r2SCAN+rVV10 run on Ba2PaBr8 [C2/m] finished: magnetic moment = 0.1 Bohr magnetons per atom